First-principles data

When Y3Mg2Al (P-3m1, No. 164) is calculated with r2SCAN, the elastic shear modulus is 34.2 GPa, the elastic modulus is 84.0 GPa, the Poisson coefficient is 0.23, the ρ_calc is 3.65 g/cm³, the bulk modulus of elasticity is 51.5 GPa and the universal anisotropic index is 2.1.
We ran r²SCAN+U on MgTaV2O6 (P1, No. 1) and found that its elastic shear modulus is 81.0 GPa, its elastic modulus is 211 GPa, its Poisson coefficient is 0.30, its ρ_calc is 6.21 g/cm³, its bulk modulus of elasticity is 177 GPa and its universal anisotropic index is 0.03.
When ZrTi2NiIr2Al3 (Amm2, No. 38) is calculated with r2SCAN, the elastic shear modulus is 89.4 GPa, the elastic modulus is 229 GPa, the Poisson coefficient is 0.28, the ρ_calc is 8.51 g/cm³, the bulk modulus of elasticity is 175 GPa and the universal anisotropic index is 0.15.
We ran r2SCAN on CaRu4P3 (P4/mmm) and found that its elastic shear modulus is 68.0 GPa, its elastic modulus is 168 GPa, its Poisson coefficient is 0.23, its ρ_calc is 7.25 g/cm³, its bulk modulus of elasticity is 93.6 GPa and its universal anisotropic index is 1.5.
When RbTiVS4 (Cm) is calculated with r2SCAN, the elastic shear modulus is 22 GPa and the elastic modulus is 56 GPa.
We ran r2SCAN on LaRh2GaP (P4/nmm) and found that its elastic shear modulus is 48.4 GPa, its elastic modulus is 131 GPa, its Poisson coefficient is 0.35, its ρ_calc is 8.40 g/cm³, its bulk modulus of elasticity is 148 GPa and its universal anisotropic index is 0.48.
As measured, HF (Cmcm) has a density of 1.663 g/cm³ (orthorhombic, 148 K). We ran r²SCAN+rVV10 on HF (hydrogen fluoride) (Cmcm, No. 63) and found that its elastic shear modulus is 9.7 GPa, its elastic modulus is 24.7 GPa, its Poisson coefficient is 0.28, its ρ_calc is 2.00 g/cm³, its bulk modulus of elasticity is 16.5 GPa and its universal anisotropic index is 2.2.
We ran r2SCAN on LiCu2Mn6Te9 (Imm2, No. 44) and found that its elastic shear modulus is 8 GPa and its elastic modulus is 23 GPa.
When Ti5VC3 (Cmmm, No. 65) is calculated with r2SCAN, the elastic shear modulus is 119 GPa, the elastic modulus is 298 GPa, the Poisson coefficient is 0.25, the ρ_calc is 4.72 g/cm³, the bulk modulus of elasticity is 199 GPa and the universal anisotropic index is 0.23.
When Ca2Cu (C2/m, No. 12) is calculated with r2SCAN, the elastic shear modulus is 11.9 GPa, the elastic modulus is 30.8 GPa, the Poisson coefficient is 0.29, the ρ_calc is 2.61 g/cm³, the bulk modulus of elasticity is 24.7 GPa and the universal anisotropic index is 0.56.
When YRu2O6 (P-31m, No. 162) is calculated with r2SCAN, the elastic shear modulus is 66 GPa and the elastic modulus is 175 GPa.
When LiCa2NiN2 (P4_2/mnm, No. 136) is calculated with r2SCAN, the elastic shear modulus is 44 GPa and the elastic modulus is 113 GPa.